Computed values

[PET-MAD-S 1.6 (machine-learned potential)] Tl4Al4P4SbAs3 (space group P3m1): conventional cell volume = 414.4 Å³, number of formula units Z = 1
[r2SCAN+rVV10] hexagonal CaInZn (space group P-62m): conventional cell volume = 211.6 Å³, number of formula units Z = 3, volume per atom = 23.51 Å³
[MACE-MPA-0 (machine-learned potential)] tetragonal O6SnSr2Ti (space group P4/mmm): conventional cell volume (Z = 1) = 130.4 Å³
[DFT-r2SCAN] cubic Nb3W (space group Pm-3n): conventional cell volume = 142.1 Å³, number of formula units Z = 2
[DFT-PBE] orthorhombic Te2W: conventional cell volume = 354.5 Å³, number of formula units Z = 4
[LAK] PbBe2P2 (space group P-3m1): conventional cell volume = 88.19 Å³, number of atoms in the cell = 5
[r2SCAN+rVV10] Zn (space group P63/mmc): conventional cell volume = 56.88 Å³, number of atoms in the cell = 4
[DFT-PBEsol] monoclinic B4In2Mn3V (space group Cm): conventional cell volume = 210.5 Å³, number of formula units Z = 2